Simulation summary

magnesium chromium nitride (MgCrN2) in P63/mmc, for T = 600 K
functional: r2SCAN
lattice thermal conductivity: 23 W/(m K)
isotopically pure lattice thermal conductivity: 24 W/(m K)
lattice thermal conductivity in 100 nm grains: 17 W/(m K)
lattice thermal diffusivity: 5.5 mm²/s
isochoric heat capacity: 4.26 MJ/(m³ K)
heat capacity weighted anharmonic linewidth percent of frequency: 0.97

cubic SrTiO3(100)/mullite-type Bi2Al4O9(001) junction, lattice match 2
functional: r²SCAN+rVV10 with HSE06 band edges
valence offset (film less substrate): -0.0903 eV
conduction offset (film less substrate): -0.614 eV

cadmium indium protactinium oxide (Cd2InPaO6) in R3
functional: r2SCAN
energy above hull: 52 meV/atom
cohesive energy: 5.09 eV/atom
density: 7.96 g/cm³
formation energy with spin-orbit coupling: -2.302 eV/atom

Ag2HgGeSeS3 in Cm, S vacancy, site 4b at 0.37 0.28 0.25
functional: r²SCAN with HSE06 band edges
remark: further charges may be stable
transition level above valence band (+2/0): 0.52 eV
transition level below conduction band (+2/0): 0.53 eV